Computed values

We ran PBE0 on La on Hf's site next to Nb on Hf's site in monoclinic HfO2 (P21/c) and found that its association energy for (La<sub>Hf</sub>-Nb<sub>Hf</sub>)<sup>+</sup> from La<sub>Hf</sub><sup>0</sup> + Nb<sub>Hf</sub><sup>+</sup> (positive = bound) is 0.24 eV, its association energy for (La<sub>Hf</sub>-Nb<sub>Hf</sub>)<sup>0</sup> from La<sub>Hf</sub><sup>-</sup> + Nb<sub>Hf</sub><sup>+</sup> (positive = bound) is 0.39 eV, its association energy for (La<sub>Hf</sub>-Nb<sub>Hf</sub>)<sup>-</sup> from La<sub>Hf</sub><sup>-</sup> + Nb<sub>Hf</sub><sup>0</sup> (positive = bound) is 0.13 eV and its association energy for (La<sub>Hf</sub>-Nb<sub>Hf</sub>)<sup>2-</sup> from La<sub>Hf</sub><sup>-</sup> + Nb<sub>Hf</sub><sup>-</sup> (positive = bound) is -0.12 eV.
When Nb on Zr's site next to interstitial H in monoclinic ZrO2 (P21/c) is calculated with HSE06, the association energy for (Nb<sub>Zr</sub>-H<sub>i</sub>)<sup>2+</sup> from Nb<sub>Zr</sub><sup>+</sup> + H<sub>i</sub><sup>+</sup> (positive = bound) is -0.11 eV, the association energy for (Nb<sub>Zr</sub>-H<sub>i</sub>)<sup>+</sup> from Nb<sub>Zr</sub><sup>0</sup> + H<sub>i</sub><sup>+</sup> (positive = bound) is 0.09 eV, the association energy for (Nb<sub>Zr</sub>-H<sub>i</sub>)<sup>0</sup> from Nb<sub>Zr</sub><sup>+</sup> + H<sub>i</sub><sup>-</sup> (positive = bound) is 0.67 eV, the association energy for (Nb<sub>Zr</sub>-H<sub>i</sub>)<sup>-</sup> from Nb<sub>Zr</sub><sup>0</sup> + H<sub>i</sub><sup>-</sup> (positive = bound) is 0.26 eV and the association energy for (Nb<sub>Zr</sub>-H<sub>i</sub>)<sup>2-</sup> from Nb<sub>Zr</sub><sup>-</sup> + H<sub>i</sub><sup>-</sup> (positive = bound) is -0.07 eV.
We ran PBE0 on a Hf dopant on a Ga site next to a Li dopant on a Ga site in β-gallia and found that its association energy for (Hf<sub>Ga</sub>-Li<sub>Ga</sub>)<sup>2+</sup> from Hf<sub>Ga</sub><sup>+</sup> + Li<sub>Ga</sub><sup>+</sup> (positive = bound) is -0.17 eV, its association energy for (Hf<sub>Ga</sub>-Li<sub>Ga</sub>)<sup>+</sup> from Hf<sub>Ga</sub><sup>+</sup> + Li<sub>Ga</sub><sup>0</sup> (positive = bound) is 0.22 eV, its association energy for (Hf<sub>Ga</sub>-Li<sub>Ga</sub>)<sup>0</sup> from Hf<sub>Ga</sub><sup>+</sup> + Li<sub>Ga</sub><sup>-</sup> (positive = bound) is 0.71 eV and its association energy for (Hf<sub>Ga</sub>-Li<sub>Ga</sub>)<sup>-</sup> from Hf<sub>Ga</sub><sup>+</sup> + Li<sub>Ga</sub><sup>2-</sup> (positive = bound) is 1.17 eV.
When a La dopant on an Al site next to a Zn dopant on an Al site in alpha-aluminium oxide is calculated with PBE0, the association energy for (La<sub>Al</sub>-Zn<sub>Al</sub>)<sup>+</sup> from La<sub>Al</sub><sup>+</sup> + Zn<sub>Al</sub><sup>0</sup> (positive = bound) is 0.69 eV, the association energy for (La<sub>Al</sub>-Zn<sub>Al</sub>)<sup>0</sup> from La<sub>Al</sub><sup>0</sup> + Zn<sub>Al</sub><sup>0</sup> (positive = bound) is 0.78 eV and the association energy for (La<sub>Al</sub>-Zn<sub>Al</sub>)<sup>-</sup> from La<sub>Al</sub><sup>0</sup> + Zn<sub>Al</sub><sup>-</sup> (positive = bound) is 0.11 eV.
We ran HSE06 on a Mo dopant on an In site next to a Si dopant on an In site in bixbyite indium sesquioxide and found that its association energy for Fermi level at the host's own trapped hole's level (positive = bound) is -0.29 eV, its association energy for Fermi energy at mid-gap (positive = bound) is -0.29 eV, its association energy for Fermi energy at the conduction band edge (positive = bound) is -0.01 eV and its association energy for neutral defects (positive = bound) is -0.01 eV.